DFT results

Q: What does r²SCAN give for the Sr-Mg-Pd-Zn compound SrMgPd₂Zn₂ in P-3m1, #164?
A: The lowest zone-center optical phonon frequency (negative if imaginary) is 61.65 cm^-1.